compound & space group & method & plasma frequency ω$_p$ [eV] & Fermi velocity v$_F$ (rms) [×10⁵ m/s] & ρλ [×10⁻¹⁶ Ω m²] & min. plasma freq. [eV] & maximum plasma frequency [eV] & resistivity scaling figure of merit ρλ for the best axis [×10⁻¹⁶ Ω m²] \\
\hline
RhPt$_{12}$In$_3$ & P4/mmm & r2SCAN & 3.29 & 2.86 & 14.4 & 2.79 & 3.51 & 12.8 \\
La$_3$ZnAl$_3$Ge$_2$ & P$\bar{6}$2m & r2SCAN & 2.17 & 3.62 & 42.0 & 2.01 & 2.25 & 37.9 \\
ZrMnSi & Pnma & r2SCAN & 1.28 & 2.08 & 64.9 & 1.09 & 1.53 & 50.1 \\
CaPd$_6$Al$_4$ & P$\bar{6}$m2 & r2SCAN & 3.99 & 5.94 & 19.9 & 3.93 & 4.02 & 18.0 \\
CaY4Au5 & P4/mmm & r2SCAN & 4.85 & 6.24 & 13.8 & 4.16 & 5.16 & 12.2 \\
ScPd$_{12}$Sn$_3$ & P4/mmm & r2SCAN & 2.41 & 4.72 & 42.7 & 1.90 & 2.63 & 36.4 \\
Ba2Au3Ga4Al & P-4m2 & r2SCAN & 4.44 & 6.03 & 15.9 & 3.13 & 4.96 & 12.4 \\
Cu$_6$Au$_5$Zn & Immm & r2SCAN & 7.80 & 10.9 & 9.06 & 7.50 & 8.12 & 8.45 \\
CaAu2GaAl & P4/nmm & r2SCAN & 5.35 & 7.60 & 13.5 & 3.38 & 6.10 & 10.3 \\
LaRu$_2$Ga$_3$ & P6/mmm & r2SCAN & 3.25 & 2.92 & 16.0 & 2.36 & 4.53 & 8.66 \\
copper(I) arsenide & Pmmn & r2SCAN & 3.63 & 5.89 & 23.1 & 3.19 & 4.00 & 18.9 \\
Mg$_2$IrIn & P4/mmm & r2SCAN & 6.48 & 10.0 & 12.2 & 5.91 & 7.49 & 9.41 \\
CuPd2Se2 & Ibam & r2SCAN & 3.24 & 2.81 & 15.9 & 2.29 & 3.87 & 13.9 \\
NiSn & P6/mmm & r2SCAN & 4.64 & 4.76 & 12.1 & 3.74 & 6.04 & 8.35 \\
La$_2$PdPtGe$_4$ & Amm2 & r2SCAN & 4.06 & 6.38 & 20.0 & 2.70 & 4.74 & 15.4 \\
V$_2$Ru$_2$Ga & Cmcm & r2SCAN & 2.26 & 2.75 & 29.9 & 1.37 & 2.75 & 21.7 \\